When CsInBiSb (space group Cmme, #67) is calculated with r²SCAN+rVV10, the unit cell volume is 1358 Å³, the number of atoms in the cell is 32 and the volume per atom is 42.44 Å³.
When Sr$_{2}$Ni$_{2}$Si (space group R$\bar{3}$m, #166) is calculated with r²SCAN+rVV10, the unit cell volume (hexagonal axes) is 376.9 Å³ and the number of formula units Z is 3.
We ran rev-vdW-DF2 on S$_4$VW (space group Cmm2, no. 35) and found that its cell volume V is 210.7 Å³ and its number of atoms in the cell is 12.
When Sc$_{4}$Zn$_{3}$Si (space group R$\bar{3}$m, #166) is calculated with r2SCAN meta-GGA, the unit-cell volume (hexagonal axes, Z = 3) is 435.1 Å³.